Computed values

Calculations on NbCsSeS2 (P-1) with r2SCAN+rVV10 yield a formation energy relative to the convex hull of 83 meV per atom, a crystal binding energy relative to isolated atoms of 4.49 eV atom⁻¹, a D(EF) of 0.23 per eV per atom, a bare electronic specific heat coefficient γ of 2.65 mJ/(mol K²) and a density of 4.11 g/cc. With r²SCAN, we obtain for InRh2Nd2 (P4/mbm) a formation energy relative to the convex hull of 25 meV per atom, a D(EF) of 0.61 per eV per atom, a bare electronic specific heat coefficient γ of 7.15 mJ/(mol K²) and a density of 8.96 g/cc. With r²SCAN, we obtain for La3Pd2Ag9 (Immm) a formation energy relative to the convex hull of 48 meV per atom, a crystal binding energy relative to isolated atoms of 3.58 eV atom⁻¹, a D(EF) of 0.41 per eV per atom, a bare electronic specific heat coefficient γ of 13.6 mJ/(mol K²) and a density of 8.83 g/cc. With r²SCAN, we obtain for Pt7Ag3 (Amm2) a formation energy relative to the convex hull of 73 meV per atom, a crystal binding energy relative to isolated atoms of 4.81 eV atom⁻¹, a D(EF) of 0.98 per eV per atom, a bare electronic specific heat coefficient γ of 23.0 mJ/(mol K²) and a density of 17.81 g/cc. Calculations on Rh3Ru (P4/mmm) with r²SCAN yield a formation energy relative to the convex hull of 18 meV per atom, a crystal binding energy relative to isolated atoms of 5.64 eV atom⁻¹, a D(EF) of 1.19 per eV per atom, a bare electronic specific heat coefficient γ of 11.24 mJ/(mol K²) and a density of 12.45 g/cc. In experiments on Rh0.75Ru0.25 (alloy, Fm-3m), the Sommerfeld coefficient is 4.385 mJ/(mol K²) (low-temperature specific heat). Calculations on Mg6Au5 (Immm) with r²SCAN yield a formation energy relative to the convex hull of 19 meV per atom, a crystal binding energy relative to isolated atoms of 3.06 eV atom⁻¹, a D(EF) of 0.30 per eV per atom, a bare electronic specific heat coefficient γ of 7.7 mJ/(mol K²), a density of 9.16 g/cc and a heat of formation with spin-orbit effects included of -0.577 eV atom⁻¹. Calculations on Ru3Tb2Ge5 (Ibam) with r²SCAN yield a formation energy relative to the convex hull of 0.0 meV per atom, a D(EF) of 0.14 per eV per atom, a bare electronic specific heat coefficient γ of 3.4 mJ/(mol K²) and a density of 9.32 g/cc. Calculations on SnIrSc2 (P4/mmm) with r²SCAN yield a formation energy relative to the convex hull of 72 meV per atom, a crystal binding energy relative to isolated atoms of 5.45 eV atom⁻¹, a D(EF) of 0.55 per eV per atom, a bare electronic specific heat coefficient γ of 5.24 mJ/(mol K²), a density of 8.46 g/cc and a heat of formation with spin-orbit effects included of -0.827 eV atom⁻¹. Calculations on ordered Ta0.5Nb0.5Au (Pmma) with r²SCAN yield a formation energy relative to the convex hull of 50 meV per atom, a crystal binding energy relative to isolated atoms of 5.43 eV atom⁻¹, a D(EF) of 0.65 per eV per atom, a bare electronic specific heat coefficient γ of 3.06 mJ/(mol K²), a density of 15.71 g/cc and a heat of formation with spin-orbit effects included of -0.141 eV atom⁻¹. Calculations on NbCe4O10 (R-3m) with r2SCAN+U yield a formation energy relative to the convex hull of 75 meV per atom, a D(EF) of 0.39 per eV per atom, a bare electronic specific heat coefficient γ of 13.7 mJ/(mol K²) and a density of 6.98 g/cc. With r²SCAN, we obtain for SnPd2SrP (P4/nmm) a formation energy relative to the convex hull of 57 meV per atom, a crystal binding energy relative to isolated atoms of 4.14 eV atom⁻¹, a D(EF) of 0.47 per eV per atom, a bare electronic specific heat coefficient γ of 5.55 mJ/(mol K²), a density of 7.39 g/cc and a heat of formation with spin-orbit effects included of -0.812 eV atom⁻¹. With r²SCAN, we obtain for Ca2Pt2Cd (Immm) a formation energy relative to the convex hull of 0.0 meV per atom, a crystal binding energy relative to isolated atoms of 4.21 eV atom⁻¹, a D(EF) of 0.41 per eV per atom, a bare electronic specific heat coefficient γ of 4.80 mJ/(mol K²), a density of 8.69 g/cc and a heat of formation with spin-orbit effects included of -0.861 eV atom⁻¹.